rVV10 run on Ga2CrO4 in P-3m1 finished: unit cell volume (7 atoms) = 84.13 Å³, volume per atom = 12.02 Å³
MACE-MPA-0+D3(BJ) (machine-learned potential) run on Al2YbGdO6 in P-3m1 finished: volume of the unit cell = 119.5 Å³, number of atoms in the cell = 10, volume per atom = 11.95 Å³
PET-OMAD-S (machine-learned potential) run on GaLiSe2 in R3m finished: volume of the conventional unit cell (hexagonal axes) = 274.8 Å³, number of atoms in the cell = 12, volume per atom = 22.90 Å³
r²SCAN run on Ca4AuZn in P4/mmm finished: cell volume (Z = 1) = 178.9 Å³, volume per atom = 29.81 Å³
PET-OMat-S (machine-learned potential) run on Cu2PtNi5Co4 in I4/mmm finished: unit cell volume = 274.0 Å³, number of formula units Z = 2
rev-vdW-DF2 run on In5PAs4 in I-4m2 finished: unit cell volume = 569.2 Å³, number of formula units Z = 2
GGA-PBE run on GaLiK2As2 in Ibam finished: volume of the conventional unit cell (Z = 4) = 619.2 Å³
GGA-PBEsol run on Zn7CdSe8 in P3m1 finished: unit cell volume = 370.2 Å³, number of atoms in the cell = 16, volume per atom = 23.14 Å³
GGA-PBEsol run on Sr2NBr in R-3m finished: cell volume V (hexagonal axes) = 286.5 Å³, number of atoms in the cell = 12
r²SCAN run on K2NbO4H in P1 finished: volume of the unit cell = 214.7 Å³, number of atoms in the cell = 16
rev-vdW-DF2 run on IrY2Si in Amm2 finished: unit-cell volume = 173.8 Å³, number of formula units Z = 2
r²SCAN+rVV10 run on CdTl2KCl5 in Immm finished: unit cell volume = 550.8 Å³, number of atoms in the cell = 18
r²SCAN+rVV10 run on BaCsBr3 in R3c finished: volume of the unit cell (hexagonal axes, Z = 6) = 1363 Å³
r²SCAN run on PuY4Se5 in Immm finished: unit cell volume (20 atoms) = 485.0 Å³, volume per atom = 24.25 Å³
GGA-PBEsol run on AlLa3Mg in Cmcm finished: unit-cell volume (20 atoms) = 579.4 Å³
PET-MAD-S 1.6 (machine-learned potential) run on HgLi2SiSe2Te2 in Fmm2 finished: unit cell volume (32 atoms) = 873.4 Å³
r²SCAN run on PdGeAs in F-43m finished: conventional cell volume (12 atoms) = 223.2 Å³
PET-OMAD-S (machine-learned potential) run on AlGa3P3As in Pm finished: unit cell volume = 166.4 Å³, number of formula units Z = 1
MS1 run on Ag2SrSe2 in P-3m1 finished: unit cell volume = 124.7 Å³, number of atoms in the cell = 5
r²SCAN run on Ni15Sc6Si7 in R3m finished: unit cell volume (hexagonal axes, 84 atoms) = 1095 Å³
GGA-PBEsol run on In2GaAl2As5 in Cm finished: unit-cell volume = 496.9 Å³, number of formula units Z = 2, volume per atom = 24.85 Å³
r²SCAN+SOC run on MoTiN2 in P6_3/mmc finished: unit cell volume (Z = 2) = 78.44 Å³
GGA-PBEsol run on Ti2CS in R3m finished: cell volume (hexagonal axes, Z = 3) = 145.0 Å³, volume per atom = 12.08 Å³
GGA-PBEsol run on In2BNP2 in Cm finished: unit cell volume = 202.0 Å³, number of formula units Z = 2, volume per atom = 16.83 Å³